Q: What does DFT-r2SCAN give for CeRhAsO in P4/nmm?
A: The energy above hull (E_hull) is 0.0 meV atom⁻¹, the E_coh is 5.92 eV/atom, the DOS(EF) is 0.83 per eV per atom, the band-structure Sommerfeld coefficient γ_band is 7.84 mJ/(mol K²) and the D_calc is 7.98 g/cm^3.

Q: What does DFT-r2SCAN give for Nd3NiGaS7 in P63?
A: The S_vib(50 K) is 38 J/(mol K), the S_vib(100 K) is 121 J/(mol K), the S_vib(200 K) is 270 J/(mol K), the S_vib(298 K) is 374 J/(mol K), the S_vib(600 K) is 575 J/(mol K) and the S_vib(1000 K) is 726 J/(mol K).

Task: estimate the DFT-r2SCAN result for Ti8Bi2Sb in C2/m.
Answer: energy above hull (E_hull) 57 meV atom⁻¹, E_coh 4.29 eV/atom, DOS(EF) 0.44 per eV per atom, band-structure Sommerfeld coefficient γ_band 11.4 mJ/(mol K²), D_calc 7.40 g/cm^3 and formation energy with SOC -0.219 eV/atom

Task: estimate the a learned potential, quasi-harmonic to first order, at constant pressure, without any electrons' part, on a structure that the potential relaxed and DFT didn't result for Zn3Te2Se in Cc.
Answer: MLIP-predicted specific heat at constant pressure at 300 K 144.0 J/(mol K)

Task: estimate the DFT-r2SCAN result for MgNi3N in Pm-3m.
Answer: energy above hull (E_hull) 107 meV atom⁻¹, E_coh 4.29 eV/atom, DOS(EF) 0.58 per eV per atom, band-structure Sommerfeld coefficient γ_band 6.85 mJ/(mol K²) and D_calc 6.61 g/cm^3

Task: estimate the r2SCAN+rVV10 result for RhOF in Pmmn.
Answer: heat capacity Cv at 50 K 6.3 J/(mol K), heat capacity Cv at 100 K 19.5 J/(mol K), heat capacity Cv at 200 K 42.6 J/(mol K), heat capacity Cv at 298 K 55.8 J/(mol K), heat capacity Cv at 600 K 69.0 J/(mol K) and heat capacity Cv at 1000 K 72.6 J/(mol K)

Q: What does r2SCAN+rVV10 give for AgCd3Br8 in C2/m?
A: The energy above hull (E_hull) is 18 meV atom⁻¹, the E_coh is 2.43 eV/atom, the DOS(EF) is 0.14 per eV per atom, the band-structure Sommerfeld coefficient γ_band is 3.8 mJ/(mol K²) and the D_calc is 5.31 g/cm^3.

Q: What does DFT-r2SCAN give for ScIr3B in Pm-3m?
A: The energy above hull (E_hull) is 92 meV atom⁻¹, the E_coh is 7.02 eV/atom, the DOS(EF) is 0.42 per eV per atom, the band-structure Sommerfeld coefficient γ_band is 4.90 mJ/(mol K²), the D_calc is 15.05 g/cm^3 and the formation energy with SOC is -0.666 eV/atom.

Task: estimate the DFT-r2SCAN result for WFePd6 in P4/mmm.
Answer: energy above hull (E_hull) 59 meV atom⁻¹, E_coh 4.72 eV/atom, DOS(EF) 0.50 per eV per atom, band-structure Sommerfeld coefficient γ_band 9.36 mJ/(mol K²), D_calc 12.43 g/cm^3 and formation energy with SOC -0.064 eV/atom

Q: What does DFT-r2SCAN give for RbCON4H in P-1?
A: The heat capacity Cv at 50 K is 41.6 J/(mol K), the heat capacity Cv at 100 K is 64.8 J/(mol K), the heat capacity Cv at 200 K is 84.0 J/(mol K), the heat capacity Cv at 298 K is 102.4 J/(mol K), the heat capacity Cv at 600 K is 147.2 J/(mol K) and the heat capacity Cv at 1000 K is 173.6 J/(mol K).

When Ir (Fm-3m) is measured, the standard entropy is 35.48 J/(mol K) (fcc, 298.15 K).
Q: What does DFT-r2SCAN give for fcc iridium (Ir)?
A: The S_vib(50 K) is 2.5 J/(mol K), the S_vib(100 K) is 11.3 J/(mol K), the S_vib(200 K) is 25.5 J/(mol K), the S_vib(298 K) is 34.9 J/(mol K), the S_vib(600 K) is 51.9 J/(mol K) and the S_vib(1000 K) is 64.6 J/(mol K).

Task: estimate the r2SCAN+rVV10 result for amorphous 51SiO2·25GeO2·24SrO (remark: a learned potential made the glass).
Answer: vibrational entropy S_vib at 300 K 2.14 k_B per atom and zero-point energy (ZPE) 87.4 meV atom⁻¹

Task: estimate the DFT-r2SCAN result for Y4PdCu3 in Pmm2.
Answer: energy above hull (E_hull) 6 meV atom⁻¹, E_coh 4.44 eV/atom, DOS(EF) 0.70 per eV per atom, band-structure Sommerfeld coefficient γ_band 13.12 mJ/(mol K²) and D_calc 6.22 g/cm^3

Task: estimate the DFT-r2SCAN result for Ba2Zn6In in P-3m1.
Answer: energy above hull (E_hull) 122 meV atom⁻¹, E_coh 1.91 eV/atom, DOS(EF) 0.46 per eV per atom, band-structure Sommerfeld coefficient γ_band 9.81 mJ/(mol K²) and D_calc 6.26 g/cm^3

Task: estimate the DFT-r2SCAN result for NbNiRhIn in F-43m.
Answer: energy above hull (E_hull) 96 meV atom⁻¹, E_coh 5.03 eV/atom, DOS(EF) 0.78 per eV per atom, band-structure Sommerfeld coefficient γ_band 7.32 mJ/(mol K²) and D_calc 9.89 g/cm^3

Q: What does DFT-r2SCAN give for Mg2Co3Si in P63/mmc?
A: The energy above hull (E_hull) is 0.0 meV atom⁻¹, the E_coh is 3.91 eV/atom, the DOS(EF) is 0.62 per eV per atom, the band-structure Sommerfeld coefficient γ_band is 8.76 mJ/(mol K²) and the D_calc is 5.31 g/cm^3.

Q: What does r2SCAN+rVV10 give for Zr4GeTe5 in C2/m?
A: The energy above hull (E_hull) is 30 meV atom⁻¹, the E_coh is 5.07 eV/atom, the DOS(EF) is 0.40 per eV per atom, the band-structure Sommerfeld coefficient γ_band is 9.4 mJ/(mol K²), the D_calc is 6.52 g/cm^3 and the formation energy with SOC is -1.019 eV/atom.

In experiments on NbTe2 (C2/m), the Sommerfeld coefficient is 3 mJ/(mol K²).
Task: estimate the PBEsol+DMFT result for niobium(IV) telluride (NbTe2) in R3m.
Answer: Sommerfeld parameter γ 9.084 mJ/(mol K²)

Q: What does r2SCAN+rVV10 give for Sr2ZnBiSb in Cmc21?
A: The heat capacity Cv at 50 K is 66.5 J/(mol K), the heat capacity Cv at 100 K is 103.5 J/(mol K), the heat capacity Cv at 200 K is 118.5 J/(mol K), the heat capacity Cv at 298 K is 122.0 J/(mol K), the heat capacity Cv at 600 K is 124.0 J/(mol K) and the heat capacity Cv at 1000 K is 124.5 J/(mol K).

Task: estimate the PBEsol+DMFT result for the (11-20) surface of W2MoCrN4 in P-6m2 (5.6 Å film).
Answer: Sommerfeld parameter γ 25.568 mJ/(mol K²)

As measured, unstrained CoSi (P213) has a Sommerfeld coefficient of 1.3 mJ/(mol K²).
Q: What does PBEsol+DMFT give for B2 cobalt monosilicide (CoSi) (uniaxial [111] strain of -0.5%)?
A: The Sommerfeld parameter γ is 6.482 mJ/(mol K²).

Task: estimate the PBEsol+DMFT result for bismuth nickel oxide (BiNiO3) in R3c (uniaxial [0001] strain of +1%).
Answer: Sommerfeld parameter γ 11.360 mJ/(mol K²)

Task: estimate the DFT-r2SCAN result for Pd4InBi in C2/m.
Answer: energy above hull (E_hull) 87 meV atom⁻¹, E_coh 3.86 eV/atom, DOS(EF) 0.41 per eV per atom, band-structure Sommerfeld coefficient γ_band 5.76 mJ/(mol K²), D_calc 11.73 g/cm^3 and formation energy with SOC -0.314 eV/atom

Task: estimate the DFT-r2SCAN result for Ca2MgCu3 in R-3m.
Answer: energy above hull (E_hull) 93 meV atom⁻¹, E_coh 2.95 eV/atom, DOS(EF) 0.49 per eV per atom, band-structure Sommerfeld coefficient γ_band 6.96 mJ/(mol K²) and D_calc 4.22 g/cm^3

Task: estimate the DFT-r2SCAN result for Bi4Ta3O14 in C2/c.
Answer: energy above hull (E_hull) 69 meV atom⁻¹, E_coh 5.63 eV/atom, DOS(EF) 0.25 per eV per atom, band-structure Sommerfeld coefficient γ_band 12.6 mJ/(mol K²), D_calc 9.04 g/cm^3 and formation energy with SOC -2.072 eV/atom

Q: What does DFT-r2SCAN give for CaCr2B6 in Immm?
A: The energy above hull (E_hull) is 9 meV atom⁻¹, the E_coh is 5.57 eV/atom, the DOS(EF) is 0.34 per eV per atom, the band-structure Sommerfeld coefficient γ_band is 7.11 mJ/(mol K²) and the D_calc is 4.16 g/cm^3.

Q: What does DFT-r2SCAN give for La5PdZn4 in P4/mmm?
A: The energy above hull (E_hull) is 15 meV atom⁻¹, the E_coh is 3.38 eV/atom, the DOS(EF) is 0.87 per eV per atom, the band-structure Sommerfeld coefficient γ_band is 20.4 mJ/(mol K²) and the D_calc is 6.76 g/cm^3.

Task: estimate the DFT-r2SCAN result for ullmannite-type IrBiTe.
Answer: lowest zone-centre optic mode frequency (negative when imaginary) 78.12 cm⁻¹, mean coefficient of linear thermal expansion at T = 300 K 7.400 10⁻⁶/K, average Grüneisen parameter at 300 K 1.583, molar heat capacity at constant pressure and 300 K 72.90 J/(mol K) and entropy at 298.15 K 113.82 J/(mol K)

Q: What does DFT-r2SCAN give for SrNi in Cmcm?
A: The energy above hull (E_hull) is 80 meV atom⁻¹, the E_coh is 3.18 eV/atom, the DOS(EF) is 0.55 per eV per atom, the band-structure Sommerfeld coefficient γ_band is 2.62 mJ/(mol K²) and the D_calc is 4.71 g/cm^3.

Q: What does a learned potential, quasi-harmonic to first order, at constant pressure, on a structure that the potential relaxed and DFT didn't give for wurtzite-derived zinc silicon nitride (ZnSiN2)?
A: The MLIP-predicted specific heat at constant pressure at 300 K is 62.8 J/(mol K).

Q: What does PBEsol+DMFT give for VNi5Cu2 in I4/mmm?
A: The Sommerfeld parameter γ is 9.880 mJ/(mol K²).

Task: estimate the DFT-r2SCAN result for CrPt6Cu in Fm-3m.
Answer: energy above hull (E_hull) 19 meV atom⁻¹, E_coh 5.41 eV/atom, DOS(EF) 1.05 per eV per atom, band-structure Sommerfeld coefficient γ_band 19.76 mJ/(mol K²), D_calc 18.22 g/cm^3 and formation energy with SOC -0.211 eV/atom